Simulation summary

At the r2SCAN+rVV10 level, Au(TeO3)Br (P-1) shows a magnetic moment of 0.00 μB per formula unit.

At the r2SCAN+rVV10 level, Y2BrCl5 (Cm) shows a total magnetic moment of 0.00 μB/formula unit.

At the HSEsol level, EuCu (P6_3/mmc) (remark: another spin order may be lower) shows a magnetic moment per formula unit of 7.24 μB.

At the r2SCAN+rVV10 level, La2Te2S (Cmc2_1) shows a magnetic moment of 0.00 μB/formula unit.

At the r2SCAN+rVV10 level, CuCo2ScO6 (R3) shows a total spin moment per formula unit of 2.0 μB.

At the DFT-r2SCAN level, LiAgZn14 (Amm2) shows a total spin moment of 0.00 μB/formula unit.

At the DFT-r2SCAN level, CaNi (Cmcm) shows a magnetic moment per formula unit of 0.00 μB.

At the r2SCAN+U level, HeCo2F6 (C2) shows a magnetic moment per formula unit of 0.00 μB.

According to DFT-PBEsol, Cs2SrMnI6 (Fm-3m) (remark: another spin order may be lower) has a magnetic moment of 5.0 μB/formula unit.

At the r2SCAN+U level, Mg4V5O9 (C2/m) shows a net magnetic moment of 0.00 μB per formula unit.

According to DFT-r2SCAN, FeCo3Ni2 (Cmmm) has a total magnetic moment of 9.71 μB per formula unit.

At the PBEsol+SOC level, PdNi4Cu4 (I4/mmm) (remark: other calculations of this phase find no net moment) shows a net moment of 1.17 μB per formula unit.

According to DFT-PBEsol, Sr2NiPd (P63/mmc) has a net magnetic moment of 0.19 μB per formula unit.

According to DFT-r2SCAN, Th2C (Fd-3m) (remark: the magnetic order is undecided) has a net magnetic moment of 0.56 μB/formula unit.

At the DFT-r2SCAN level, KPdReO5 (Imma) shows a net moment of 0.19 μB/formula unit.

According to DFT (LDA), Ti2Co4Al3 (P-3m1) has a magnetic moment of 0.00 μB per formula unit.